DFT results

PBE+D3(BJ) run on Be4I5Br3 (P1, #1) finished: unit-cell volume = 373.6 Å³, number of formula units Z = 1
r2SCAN run on W5TaN6 (P3m1) finished: cell volume V (Z = 1) = 142.7 Å³
r2SCAN run on AgAuInSb (P3m1, #156) finished: unit cell volume (Z = 1) = 92.40 Å³, volume per atom = 23.10 Å³
r²SCAN+U run on vanadium(III) fluoride (VF3) (Fd-3m, #227) finished: unit cell volume = 1114 Å³, number of formula units Z = 16, volume per atom = 17.41 Å³
r2SCAN run on Cr7Se9Cl3 (P1, #1) finished: unit cell volume (Z = 1) = 410.2 Å³
r2SCAN run on LaAgBiSb3O11 (P23, #195) finished: unit cell volume = 880.6 Å³, number of atoms in the cell = 68
r2SCAN run on SnGe3Si2N8 (Pm) finished: unit cell volume = 171.8 Å³, number of atoms in the cell = 14
LDA run on Cu2In (Cmcm, #63) finished: cell volume = 172.1 Å³, number of atoms in the cell = 12, volume per atom = 14.34 Å³
HSE06 run on orthorhombic indium vanadate finished: unit-cell volume = 326.9 Å³, number of formula units Z = 4
PBEsol run on MnFeCo3PtNi2 (P2/m, #10) (remark: doubtful: it relaxed to a cell whose proportions differ from the given one's by over 8%) finished: cell volume (8 atoms) = 90.86 Å³
PBE run on Y5Fe2Co3Ga (Cmcm, #63) finished: volume of the unit cell (44 atoms) = 865.9 Å³
r2SCAN run on rubidium indium molybdate (RbInMo2O8) (P-3m1, #164) finished: cell volume V (12 atoms) = 225.4 Å³, volume per atom = 18.78 Å³
r2SCAN run on EuC2 (C2/c) finished: unit-cell volume = 202.9 Å³, number of atoms in the cell = 12
r2SCAN run on rock-salt SrSe (Fm-3m) finished: volume of the unit cell = 247.4 Å³, number of formula units Z = 4
r2SCAN run on Y8AgSc7O16(O2)8 (Cm, #8) finished: unit cell volume = 1140 Å³, number of formula units Z = 2
r2SCAN run on ScMo6S8 (P-1, #2) finished: conventional cell volume (Z = 1) = 288.9 Å³